DFT results

At the GGA-PBEsol level, Hf2Ta3N4 (P-3m1) shows a density of states within about 0.2 eV of the Fermi energy of 0.336 states/eV per atom, a Voigt–Reuss–Hill shear modulus of 126.4 GPa, a VRH-averaged elastic modulus E of 332.7 GPa, an elastic stiffness constant C$_{11}$ of 489.0 GPa, an elastic stiffness constant C$_{12}$ of 195.8 GPa and an elastic stiffness constant C$_{13}$ of 217.3 GPa.
At the GGA-PBEsol level, PuGa (I4/mmm) (+0.75% uniaxial strain along [110]) shows a density of states within about 0.2 eV of the Fermi energy of 2.275 states/eV per atom, a spin polarisation of the electronic states near the Fermi level of 81.69 %, a largest on-site spin moment of 5.253 μ_B, a strain energy of 0.257 meV per atom and a longitudinal stress in uniaxial tension (+) or compression (−) of 0.548 GPa.
At the GGA-PBEsol level, cubic FeSi (Pm$\bar{3}$m) (+1% equibiaxial strain in (111)) (remark: doubtful: the k-mesh, or the interpolation on it, may be too coarse) shows a density of states within about 0.2 eV of the Fermi energy of 0.339 states/eV per atom and a Fermi velocity averaged over the Fermi surface of 1.600 10⁵ m/s.
At the HSE level, hexagonal V$_{4}$N$_{2}$PAs (P$\bar{6}$m2) shows a density of states within about 0.2 eV of the Fermi energy of 0.459 states/eV per atom.
According to OFR2, MgFeNi₂C (P4/mmm) has a density of states within about 0.2 eV of the Fermi energy of 0.717 states/eV per atom, a spin polarisation of the electronic states near the Fermi level of 27.54 % and a largest on-site spin moment of 1.755 μ_B.
According to optB88-vdW, orthorhombic MoPt$_{2}$ (Immm) (+2% equibiaxial strain in (010)) has a density of states within about 0.2 eV of the Fermi energy of 0.629 states/eV per atom and a Fermi velocity averaged over the Fermi surface of 5.035 10⁵ m/s.
At the GGA-PBEsol level, SrRh2O6 (P-31m) shows a density of states within about 0.2 eV of the Fermi energy of 0.938 states/eV per atom, a spin polarisation of the electronic states near the Fermi level of 4.15 % and a largest on-site spin moment of 0.095 μ_B.
According to LDA (VWN), fluorite-type CoSi$_{2}$ has a density of states within about 0.2 eV of the Fermi energy of 0.343 states/eV per atom and a Fermi velocity averaged over the Fermi surface of 7.529 10⁵ m/s.
According to LDA, MAX-phase Ti$_{2}$GaC (+2.4% [0001] uniaxial strain, lateral dimensions fixed) has a density of states within about 0.2 eV of the Fermi energy of 0.354 states/eV per atom.
According to HSE, the cubic Sc$_{2}$IrAg (110) surface (Fm$\bar{3}$m) (film 4.6 angstroms in thickness) has a density of states within about 0.2 eV of the Fermi energy of 0.582 states/eV per atom.
At the HSE level, Cr3Si-type Nb$_{3}$Rh (-1% equibiaxial strain in (111)) shows a density of states within about 0.2 eV of the Fermi energy of 0.393 states/eV per atom, a strain energy of 3.390 meV per atom and an average in-plane stress (tensile positive) of -3.331 GPa.
At the LDA level, Sb3GaPAs3 (R3m) (on the lattice of In3GaPAs3) shows a density of states within about 0.2 eV of the Fermi energy of 0.383 states/eV per atom.
At the rev-vdW-DF2 level, tetragonal Ti$_{2}$WC$_{2}$ (P4/mbm) shows a density of states within about 0.2 eV of the Fermi energy of 0.262 states/eV per atom.
At the HISS+SOC level, tetragonal Ti$_{2}$Ru$_{3}$In (P4/mmm) shows a density of states within about 0.2 eV of the Fermi energy of 0.328 states/eV per atom.
At the r²SCAN+rVV10 level, hexagonal PtZn$_{2}$Ge (P6$_{3}$/mmc) (remark: doubtful: the k-mesh, or the interpolation on it, may be too coarse) shows a density of states within about 0.2 eV of the Fermi energy of 0.168 states/eV per atom.
At the r²SCAN level, orthorhombic CoFe (Pnma) shows a density of states within about 0.2 eV of the Fermi energy of 0.616 states/eV per atom, a spin polarisation of the electronic states near the Fermi level of -59.01 % and a largest on-site spin moment of 2.973 μ_B. In the lab, Fe0.5Co0.5 (alloy) shows an ordered moment of 2.9 μB (for Fe, neutron diffraction).
At the r²SCAN level, trigonal TaNb$_{3}$VN$_{5}$ (P3m1) shows a density of states within about 0.2 eV of the Fermi energy of 0.083 states/eV per atom.
According to GGA-PBEsol, the hexagonal close-packed Ba (10$\bar{1}$0) surface (film 15.0 angstroms in thickness) has a density of states within about 0.2 eV of the Fermi energy of 1.794 states/eV per atom.
At the HSE level, Ga2AlP2As (I4/mmm) (on the lattice of In2AlP2As) shows a density of states within about 0.2 eV of the Fermi energy of 0.444 states/eV per atom.
At the r²SCAN level, τ-MnAl (+1% uniaxial deformation along [100]) shows a density of states within about 0.2 eV of the Fermi energy of 0.518 states/eV per atom, a Fermi velocity averaged over the Fermi surface of 5.270 10⁵ m/s, a spin polarisation of the electronic states near the Fermi level of -45.67 %, a largest on-site spin moment of 2.875 μ_B, a strain energy of 0.912 meV per atom and a longitudinal stress in uniaxial tension (+) or compression (−) of 2.082 GPa. Measurements on unstrained MnAl (τ, P4/mmm) find an ordered moment of 1.94 μB (for Mn).
At the GGA-PBEsol level, the (110) surface of WIr (P4/mmm) (9.7 Å film) shows a density of states within about 0.2 eV of the Fermi energy of 0.839 states/eV per atom.
According to r²SCAN, the orthorhombic Zr$_{3}$ZnN (110) surface (Cmcm) (film 12.7 angstroms in thickness) has a density of states within about 0.2 eV of the Fermi energy of 0.846 states/eV per atom.
According to WC, monoclinic Ag$_{3}$Bi$_{2}$ (C2/m) has a density of states within about 0.2 eV of the Fermi energy of 0.372 states/eV per atom.
At the HSE level, cubic RhPtNiGa (F$\bar{4}$3m) (+2.25% equibiaxial strain in (110)) shows a density of states within about 0.2 eV of the Fermi energy of 0.330 states/eV per atom, a spin polarisation of the electronic states near the Fermi level of -60.74 % and a largest on-site spin moment of 0.984 μ_B.